Computed values

compound, symmetry, case, method, remark, median speed (heat carriers along the worst direction) [km/s], median lifetime (heat carriers along the worst direction) [ps]
Ag1 O1 P1 Th1, "P4/nmm, no. 129", absolute temperature 300 K, r2SCAN, "These force constants put the top of the spectrum at 499 cm⁻¹, where frozen waves give 563, so the fit is doubtful", 1.5, 23